r²SCAN gives Li3La3Bi4 (space group I-43d) a shear modulus μ of 30 GPa and an elastic modulus (E) of 74 GPa.

r²SCAN gives orthorhombic Sr2MgRh2 (space group Immm) a shear modulus μ of 25.4 GPa, an elastic modulus (E) of 66.4 GPa, a Poisson coefficient of 0.31, a theoretical density of 5.64 g/cm^3, a B of 56.4 GPa and a universal anisotropy index A^U of 0.34.

r²SCAN gives orthorhombic VZn (space group Cmme) a shear modulus μ of 67.2 GPa, an elastic modulus (E) of 175 GPa, a Poisson coefficient of 0.30, a theoretical density of 7.16 g/cm^3, a B of 145 GPa and a universal anisotropy index A^U of 1.3.

r²SCAN gives monoclinic ordered Mg0.75Hg0.25O (space group Cm) a shear modulus μ of 24 GPa and an elastic modulus (E) of 66 GPa.

r2SCAN+rVV10 predicts that monoclinic C5H11CoNO7S (space group P2_1) has a shear modulus μ of 11.3 GPa, an elastic modulus (E) of 29.7 GPa, a Poisson coefficient of 0.32, a theoretical density of 2.06 g/cm^3, a B of 26.6 GPa and a universal anisotropy index A^U of 1.1.

r²SCAN gives Sc6As2Se3S (space group C2/m) a shear modulus μ of 57.4 GPa, an elastic modulus (E) of 142 GPa, a Poisson coefficient of 0.24, a theoretical density of 4.76 g/cm^3, a B of 90.0 GPa and a universal anisotropy index A^U of 0.62.

r²SCAN gives V5ReSi2 (space group P42/nnm) a shear modulus μ of 139 GPa and an elastic modulus (E) of 350 GPa.

r2SCAN+U gives trigonal Ba2Mn2F11 (space group P3_2) a shear modulus μ of 19.6 GPa, an elastic modulus (E) of 50.6 GPa, a Poisson coefficient of 0.29, a theoretical density of 4.47 g/cm^3, a B of 39.9 GPa and a universal anisotropy index A^U of 0.15.

DFT-LDA predicts that TiMo4N3 (space group I4/mmm) has a shear modulus μ of 143 GPa and an elastic modulus (E) of 376 GPa.

r²SCAN gives monoclinic As2Se3 (space group C2/m) a shear modulus μ of 14 GPa and an elastic modulus (E) of 34 GPa. As measured, As2Se3 (amorphous) has a shear modulus of 7 GPa (solid-like (unrelaxed) modulus of the glass). As measured, As2Se3 (amorphous, glass) has a Young's modulus of 18.3 GPa.

r²SCAN predicts that MgTe6O13 (space group R-3) has a shear modulus μ of 35 GPa and an elastic modulus (E) of 84 GPa.

r²SCAN gives orthorhombic NaCaLaZn3O6 (space group P2_12_12_1) a shear modulus μ of 46 GPa and an elastic modulus (E) of 114 GPa.